Computed values

Task: estimate the DFT-r2SCAN result for intermetallic CaMg<sub>7</sub>Cu<sub>5</sub> [Imm2].
Answer: Ca 3d partial density of states at the Fermi level per eV per Ca atom 0.73 and Cu 3d partial density of states at the Fermi level per eV per Cu atom 0.065

Task: estimate the DFT-r2SCAN result for the (201) face of scandium osmium boride ScOsB<sub>2</sub> [Pnma].
Answer: workfunction 4.0 eV

Q: What does DFT-HSE06 give for the copper manganese selenide Cu<sub>3</sub>MnSe<sub>4</sub> [I-42m]?
A: The computed energy gap for one spin direction is 3.25 eV.

Q: What does DFT-PBEsol give for intermetallic CdAl<sub>7</sub> [Fm-3m]?
A: The B<sub>0</sub> is 75 GPa.

Task: estimate the r2SCAN + SOC result for Al5Sb3Po3 [Pmm2].
Answer: r2SCAN band gap with spin-orbit coupling 0.37 eV

Task: estimate the HSE06 + SOC result for electrons as charge carriers in lanthanum chromium oxide La<sub>6</sub>CrO<sub>12</sub> [R-3] (remark: The electrons are so heavy that they may hop rather than move in bands, which the calculation assumes).
Answer: maximum PF/τ at 300 K 3.9 ×10¹⁰ W/(m K² s), maximum PF/τ at 600 K 2.8 ×10¹⁰ W/(m K² s) and maximum PF/τ at 900 K 2.1 ×10¹⁰ W/(m K² s)

Task: estimate the DFT-r2SCAN result for Ni<sub>3</sub>Si (trinickel silicide) [Pm-3m].
Answer: one-dimensional rms displacement of Ni atoms at 0 K 0.039 Å and one-dimensional rms displacement of Si atoms at 0 K 0.048 Å

Task: estimate the r2SCAN with HSE06 band edges result for an O-on-F substitution in β-barium hexafluorozirconate (site 8m at 0 0.07 0.16, in the growth that favours it most) (remark: further charges may be stable).
Answer: E<sub>f</sub>(q = +3, E<sub>F</sub> = E<sub>VBM</sub>) -2.75 eV, E<sub>f</sub>(q = +2, E<sub>F</sub> = E<sub>VBM</sub>) -1.40 eV, E<sub>f</sub>(q = 0, E<sub>F</sub> = E<sub>VBM</sub>) 2.27 eV and E<sub>f</sub>(q = -1, E<sub>F</sub> = E<sub>VBM</sub>) 5.84 eV

Q: What does DFT-r2SCAN give for Sc4 Se5 Te1 [C2] (+3.6% uniaxial strain along [100], other dimensions held) (remark: doubtful)?
A: The electron effective mass is 1.29 m₀.

Task: estimate the GW (G0W0@r2SCAN) result for SrTi4O8 [P-1].
Answer: Z(VBM) 0.62 and quasiparticle weight at the conduction band minimum 0.69

Q: What does r2SCAN+rVV10 give for As3 Cl1 O6 Pb2 [Pnma]?
A: The frequency of the highest phonon mode is 788 cm⁻¹, the phonon band center is 288 cm⁻¹, the T<sub>D</sub> derived from the average phonon frequency is 553 K, the maximum phonon gap width Δω<sub>max</sub> is 47 cm⁻¹, the E<sub>ZPE</sub> is 53.6 meV/atom and the specific heat capacity at constant volume c<sub>V</sub> (T = 298 K) is 0.317 kJ/(kg K).

Task: estimate the DFT-r2SCAN result for ZnAlPSe [R3m].
Answer: vibrational free energy at 50 K 42 meV/atom, vibrational free energy at 100 K 40 meV/atom, vibrational free energy at 200 K 25 meV/atom, vibrational free energy at 298 K 0.0 meV/atom, vibrational free energy at 600 K -116 meV/atom and vibrational free energy at 1000 K -327 meV/atom

Q: What does DFT-r2SCAN give for O6 Sr1 Te1 Zr1 [P312]?
A: The energy gain on self-trapping of an excess electron is 0.47 eV, the self-trapped electron level depth is 1.91 eV and the electron self-trapping energy at a metal or metalloid site is 0.47 eV.

Task: estimate the DFT-r2SCAN result for La4Ag3Si [P4/mmm].
Answer: μ<sub>0M</sub> 0.023 T and spin polarization at the Fermi level 21 %

Q: What does DFT-r2SCAN give for Au3PS4 [Pmn21] (remark: doubtful: it relaxed to a cell whose proportions differ from the given one's by over 8%; without LO-TO splitting)?
A: The highest optical phonon frequency at Γ is 544 cm⁻¹.

Q: What does DFT-r2SCAN give for intermetallic HoNiSn<sub>2</sub> [Pnma]?
A: The Ho 5d partial density of states at the Fermi level per eV per Ho atom is 0.39, the Ni 3d partial density of states at the Fermi level per eV per Ni atom is 0.31, the Sn 5s partial density of states at the Fermi level per eV per Sn atom is 0.032 and the Sn 5p partial density of states at the Fermi level per eV per Sn atom is 0.22.

Q: What does DFT-r2SCAN give for the hafnium nickel silicide Hf<sub>2</sub>Ni<sub>3</sub>Si<sub>4</sub> [Cmce]?
A: The V<sub>zz</sub> at the Hf nucleus is -16.2 ×10²¹ V/m², the asymmetry parameter η of the Hf EFG tensor is 0.97, the magnitude of the Hf quadrupole coupling constant is 1323 MHz and the highest-frequency Hf NQR line is 255 MHz.

Q: What does DFT-r2SCAN give for CaAl<sub>2</sub>Si<sub>2</sub>O<sub>8</sub> (CAS2) [P-1]?
A: The mean atoms-in-molecules (AIM) charge on Ca is 1.67 e, the mean atoms-in-molecules (AIM) charge on Al is 2.58 e, the mean atoms-in-molecules (AIM) charge on Si is 3.34 e and the mean atoms-in-molecules (AIM) charge on O is -1.69 e.

Task: estimate the DFT-r2SCAN result for Ag3 P1 S3 [C2/c].
Answer: V/N 21 Å³ per atom

Task: estimate the DFT-r2SCAN result for F6 Hg1 Te1 [P-31c].
Answer: E<sub>hull</sub> 111 meV/atom, E<sub>coh</sub> per atom 2.89 eV atom⁻¹, crystallographic density D<sub>x</sub> 5.46 g/cm^3 and ΔE<sub>f</sub> with SOC -1.869 eV atom⁻¹

Q: What does r2SCAN+rVV10 give for Ba1 Cu1 La1 S1 Se1 Te1 [Pnma]?
A: The electron effective mass is 0.68 m₀.

Task: estimate the r2SCAN+rVV10 result for Bi2 Ge1 S4 [Pnma].
Answer: incompressibility K 21.8 GPa

Q: What does PBEsol+DMFT give for NbPd2 [Immm] (+2% uniaxial strain along [100])?
A: The highest long-lived on-site d-electron moment in the paramagnetic (PM) phase is 0.123 μB, the largest instantaneous d-shell magnetic moment is 1.770 μB and the QP mass enhancement is 1.126.

Task: estimate the r2SCAN+rVV10 with HSE06 band edges result for hexagonal MoSe<sub>2</sub> (0001) covered by trigonal AgScSe<sub>2</sub> (0001), coincidence cell 2.
Answer: valence band offset of the film with respect to the substrate 1.06 eV and conduction band offset of the film with respect to the substrate 1.01 eV